According to DFT-r2SCAN, AlLaMgPt₂ (space group #119) has a unit-cell volume of 203.3 Å³ and a number of formula units Z of 2.
According to DFT-PBEsol, Cr3Al (space group Fm-3m) (remark: doubtful) has a unit-cell volume (16 atoms) of 197.8 Å³.
At the SCAN+rVV10 level, N₂OTiZr (space group #42) shows a unit-cell volume of 316.7 Å³, a number of atoms in the cell of 20 and a volume per atom of 15.84 Å³.
According to PET-MAD-S 1.6 (machine-learned potential), Ag₃Al (space group #65) has a unit-cell volume (8 atoms) of 134.2 Å³ and a volume per atom of 16.77 Å³.
At the SevenNet-l3i5 (machine-learned potential) level, AlCl₆Cs₂Na (space group #225) shows a unit-cell volume (40 atoms) of 1144 Å³.
At the DFT-r2SCAN level, La3MgZn (space group Cmcm) shows a unit-cell volume (Z = 4) of 614.6 Å³.
According to r2SCAN+rVV10, Mn₃MoTe₈ (space group #166) (remark: doubtful) has a unit-cell volume (hexagonal axes) of 987.5 Å³ and a number of formula units Z of 3.
At the DFT-r2SCAN level, LuCrSe3 (space group Cmcm) shows a unit-cell volume (Z = 4) of 418.6 Å³.
At the MACE-MPA-0 (machine-learned potential) level, AgCoCuNb (space group #47) shows a unit-cell volume (4 atoms) of 58.74 Å³.
At the DFT-r2SCAN level, Ag₂CO₃ (space group #159) shows a unit-cell volume of 460.8 Å³ and a number of atoms in the cell of 36.
At the DFT-PBEsol level, HfSiW (space group #62) shows a unit-cell volume (Z = 4) of 195.2 Å³.
At the DFT-r2SCAN level, La₂P₄PdPt₃ (space group #115) shows a unit-cell volume of 180.3 Å³ and a number of atoms in the cell of 10.
At the DFT-PBEsol level, BGaP₂ (space group #115) shows a unit-cell volume (Z = 1) of 61.88 Å³.
At the MS2 level, InP (space group #194) shows a unit-cell volume of 82.97 Å³ and a number of formula units Z of 2.
At the vdW-DF2 level, Cr₂Ga₂S₅Se (space group #8) shows a unit-cell volume of 437.9 Å³ and a number of atoms in the cell of 20.
At the DFT-PBEsol level, Au₂SbSn (space group #26) shows a unit-cell volume (8 atoms) of 174.1 Å³ and a volume per atom of 21.76 Å³.
At the r2SCAN+D3(BJ) level, AlAsGa₅N₅ (space group #187) shows a unit-cell volume of 168.7 Å³ and a number of atoms in the cell of 12.
According to PET-MAD-S 1.6 (machine-learned potential), AgNbTa (space group #129) has a unit-cell volume of 106.4 Å³, a number of formula units Z of 2 and a volume per atom of 17.74 Å³.
According to r2SCAN+rVV10, C₁₄H₃₂I₄P₂Se₂ (space group #2) has a unit-cell volume of 631.3 Å³ and a number of atoms in the cell of 54.
According to DFT-r2SCAN, DyO₆SbSn (space group #149) has a unit-cell volume (Z = 1) of 117.7 Å³.
At the DFT (LDA) level, Si₃Sn (space group #156) shows a unit-cell volume (4 atoms) of 90.24 Å³ and a volume per atom of 22.56 Å³.
At the DFT-r2SCAN level, F₆HfTi (space group #225) shows a unit-cell volume of 544.4 Å³, a number of atoms in the cell of 32 and a volume per atom of 17.01 Å³.
According to DFT-PBEsol, Gd2Ni8SiGe (space group Immm) has a unit-cell volume of 322.3 Å³, a number of atoms in the cell of 24 and a volume per atom of 13.43 Å³.
At the GFN1-xTB (tight binding) level, CSi (space group #156) shows a unit-cell volume (Z = 5) of 112.9 Å³.
At the vdW-DF2 level, GaN₂Sb (space group #156) shows a unit-cell volume of 72.15 Å³ and a number of atoms in the cell of 4.
According to DFT-r2SCAN, Al₃NiY (space group #62) has a unit-cell volume (20 atoms) of 346.8 Å³ and a volume per atom of 17.34 Å³.
At the r2SCAN+U level, CoO₇P₂ (space group #4) shows a unit-cell volume (20 atoms) of 230.2 Å³.
According to r2SCAN+U, Co₂LiO₄ (space group #74) has a unit-cell volume of 253.4 Å³ and a number of atoms in the cell of 28.
At the DFT-r2SCAN level, Ge₆Mg₄Rh₇ (space group #229) shows a unit-cell volume of 526.0 Å³, a number of atoms in the cell of 34 and a volume per atom of 15.47 Å³.
According to SevenNet-l3i5 (machine-learned potential), N₅Nb₂TaV₂ (space group #156) has a unit-cell volume (Z = 1) of 104.6 Å³.
According to PET-OMAD-S+D3(BJ) (machine-learned potential), beta-ClNZr has a unit-cell volume (hexagonal axes) of 293.6 Å³ and a number of atoms in the cell of 18.
According to PBE+U, Ag₂Cr₅Ge₄O₁₄ (space group #1) has a unit-cell volume (Z = 1) of 359.5 Å³.